Simulation summary

formula; space group; method; number of 5p electrons per cesium atom in filled states; barycentre of the filled part of the Cs 5p band referenced to the valence band edge Ev [eV]; number of 5d electrons per mercury atom in filled states; barycentre of the filled part of the Hg 5d band referenced to the valence band edge Ev [eV]; number of 5p electrons per iodine atom in filled states; barycentre of the filled part of the I 5p band referenced to the valence band edge Ev [eV]
Cs2MgHgI6; No. 1; r²SCAN+rVV10; 6.0; -7.37; 10; -5.99; 5.6; -1.12